Calculated properties

r2SCAN predicts that MnFe4SiB2 in I4/mcm (at 300 K) has a third-order force as a percentage of the second-order force for classical thermal displacements of 13, a 100 × τ$_{4ph}$⁻¹/τ$_{total}$⁻¹ for heat-carrying modes of 4 and a percent of lattice heat conduction due to interband phonon tunneling of 2.
r2SCAN predicts that B2 titanium nickelide has a B$_{0}$ of 175 GPa. In the lab, it shows a bulk modulus of 140 GPa (B2).
HISS gives α-rhombohedral elemental boron a computed minimum direct energy gap of 2.672 eV. In experiments on B (amorphous), the smallest direct gap is 2.08 eV (298 K, onset of direct absorption, tentative assignment, 0.37 um film, optical absorption).
r2SCAN+rVV10 gives SbTe$_{3}$Y$_{4}$ in Cmmm an unscreened plasma energy of the conduction electrons of 4.55 eV, a smallest principal value of unscreened ħω_p of 4.35 eV, a lowest plasmon energy of 1.74 eV, an optical transparency window width ΔE above the plasmon of 0.00 eV, a solar absorptance α$_{s}$ (opaque) of 51 % and a VLT (10 nm film) of 69 %.
MACE-MPA-0 (machine-learned potential) gives HfRu$_{2}$Ti$_{3}$ in Amm2 a V/N of 16.0 Å^3/atom.
LDA gives AgCa$_{4}$Pd in P4/mcc a density of states within about 0.4 eV of the Fermi energy of 0.704 states/eV per atom.
r2SCAN gives AsCa$_{2}$Pt$_{6}$ in C2/m a main component V$_{zz}$ of the EFG tensor at Ca of 0.60 ×10²¹ V/m², an asymmetry parameter of the electric field gradient at Ca of 0.03, a modulus of the calcium nuclear quadrupole coupling e²Qq/h of 0.590 MHz, a highest NQR transition frequency for Ca of 0.126 MHz, a main component V$_{zz}$ of the EFG tensor at As of -5.55 ×10²¹ V/m² and an asymmetry parameter of the electric field gradient at As of 0.30.
r2SCAN+rVV10 gives CsTlRhCl6 in P312 a magnitude of the Tl spin magnetic moment with spin-orbit coupling of 0.23 Bohr magnetons.